Calculated properties

[r2SCAN meta-GGA] Zr4GaCdC2 (space group P-6m2): density of states within about 0.2 eV of the Fermi level = 0.479 states/eV per atom
[optB86b-vdW] MnRh₂In (space group No. 123), +1% biaxial strain in the (001) plane: density of states within about 0.2 eV of the Fermi level = 0.716 states/eV per atom, mean Fermi velocity = 2.290 10⁵ m/s, spin polarisation near the Fermi level = 69.47 %, largest spin moment on one atom = 3.545 μB, energy relative to the unstrained cell = 2.087 meV/atom, mean in-plane stress, positive in tension = 2.103 GPa